formula	space group	case	functional	remark	result
ferroelectric LiTaO3	R3c	interstitial Ta	r²SCAN with HSE06 band edges	further charges may be stable	transition level (5+/4+) above E_v 4.28 eV; transition level (5+/4+) below E_c 1.10 eV; transition level (4+/3+) above E_v 4.33 eV; transition level (4+/3+) below E_c 1.05 eV; transition level (3+/+) above E_v 4.55 eV; transition level (3+/+) below E_c 0.84 eV
Ba3P2Se8	P21/c	F on Se's site, site 4e at 0.12 0.55 0.15	HSE	-	transition level (+/-) above E_v 1.30 eV; transition level (+/-) below E_c 0.74 eV
indium antimonide-I	-	Fe_{i} center	r²SCAN+rVV10 with HSE06 band edges	further charges may be stable	double donor level (2+/+) above E_v 0.09 eV; double donor level (2+/+) below E_c 0.27 eV
scandium vanadate (ScVO4)	Cmcm	Sc_{V} center	HSE	-	transition level (4+/3+) above E_v 0.25 eV; transition level (4+/3+) below E_c 4.38 eV
Ca2BiO2(AsO4)	Cmc2_1	V_{Ca} center	HSE	-	double donor level (2+/+) above E_v 0.64 eV; double donor level (2+/+) below E_c 3.88 eV
a-HfSiO4	-	Ba_{Hf} center, site average	r²SCAN	the same calculation in HSE06 failed its lab check; a learned potential made the glass	acceptor level (0/-) above E_v 1.26 eV; double acceptor level (-/2-) above E_v 0.79 eV; transition level (0/2-) above E_v 1.03 eV
K4B10O15(OH)4	C2/c	Pm_{K} center, 8f site, fractional coordinates 0.22, 0.39, 0.35	r²SCAN with HSE06 band edges	4f levels left out	double acceptor level (-/2-) above E_v 6.32 eV; double acceptor level (-/2-) below E_c 0.69 eV
α-mercury sulfide	-	Hg_{S} center	HSE	further charges may be stable	transition level (2+/0) above E_v 1.17 eV; transition level (2+/0) below E_c 1.14 eV; transition level (0/2-) above E_v 2.15 eV; transition level (0/2-) below E_c 0.15 eV
Sr3Al2As4	C2/c	Si on Al's site	DD-RSH-CAM	-	donor level (+/0) above E_v 1.54 eV; donor level (+/0) below E_c 0.37 eV; acceptor level (0/-) above E_v 1.64 eV; acceptor level (0/-) below E_c 0.27 eV
Cu2CdGeSeS3	Cm	N on S's site, site 2a at 0.89 0 0.75	r²SCAN with HSE06 band edges	-	acceptor level (0/-) above E_v 0.12 eV; acceptor level (0/-) below E_c 1.29 eV
RhSnS	P21/c	Sn vacancy	r²SCAN with HSE06 band edges	-	acceptor level (0/-) above E_v 0.23 eV; acceptor level (0/-) below E_c 0.32 eV
aluminum oxide (Al2O3)	Pna2_1	N_{O} center, site at 0.02 0.82 0.13, multiplicity 4, Wyckoff letter a	r²SCAN with HSE06 band edges	further charges may be stable	acceptor level (0/-) above E_v 2.17 eV; acceptor level (0/-) below E_c 4.83 eV
YSc3O6	Ia-3	Mg on Sc's site	HSE	-	transition level (+/-) above E_v 1.06 eV; transition level (+/-) below E_c 4.37 eV
monoclinic GaTe	C2/m	interstitial H	r²SCAN+rVV10 with HSE06 band edges	-	transition level (+/-) above E_v 0.83 eV; transition level (+/-) below E_c 0.86 eV
octalithium plumbate (Li8PbO6)	R-3	Pb_{i} center	HSE	further charges may be stable	transition level (4+/2+) above E_v 1.47 eV; transition level (4+/2+) below E_c 2.61 eV
rutile zinc fluoride	-	O_{F} center	HSE	further charges may be stable	donor level (+/0) above E_v 0.31 eV; donor level (+/0) below E_c 5.84 eV; acceptor level (0/-) above E_v 3.30 eV; acceptor level (0/-) below E_c 2.86 eV
monoclinic hafnia	P2_1/c	(N_{O} + V_{O}) complex	HSE	N_O–v_O(+6) may not be converged; the host may rearrange around N_O–v_O(+5)	transition level (6+/5+) above E_v 0.98 eV; transition level (6+/5+) below E_c 4.70 eV
La2Ti2O5S2	I4/mmm	O vacancy, site 8g at 0 0.5 0.09	HSE	further charges may be stable; By its imaginary polar vibration the perfect crystal would distort at 0 K, and these numbers are for the undistorted form	double donor level (2+/+) above E_v 1.65 eV; double donor level (2+/+) below E_c 0.42 eV
Zn2GeSiN4	P2_1	V_{Si} center	r²SCAN with HSE06 band edges	further charges may be stable	transition level (3-/4-) above E_v 3.73 eV; transition level (3-/4-) below E_c 0.43 eV
amorphous ZrSiO4	-	Fe on Si's site, mean over sites	HSE	this method failed its lab check; a learned potential made the glass; the carrier often lies away from the defect; often metastable	triple acceptor level (2-/3-) above E_v 5.49 eV; triple acceptor level (2-/3-) below E_c 0.08 eV
C19H13BrO3S	P-1	V_{C} center, Wyckoff site 2i, x = 0.1, y = 0.12, z = 0.43	DD-RSH-CAM	further charges may be stable	acceptor level (0/-) above E_v 4.15 eV; acceptor level (0/-) below E_c 0.64 eV
m-zirconium dioxide	-	(Ca_{Zr} + Y_{Zr}) complex	PBE0	the host may rearrange around Ca_Zr–Y_Zr(-1)	transition level (-/3-) above E_v 2.00 eV
h-boron nitride	-	(N_{B} + H_{i}) complex	PBE0	-	donor level (+/0) above E_v 2.86 eV
Cu2B2SeS3	C2	F_{S} center, multiplicity 4, Wyckoff letter c, fractional position 0.25, 0.77, 0.31	HSE	-	donor level (+/0) above E_v 1.75 eV; donor level (+/0) below E_c 0.82 eV; acceptor level (0/-) above E_v 1.79 eV; acceptor level (0/-) below E_c 0.78 eV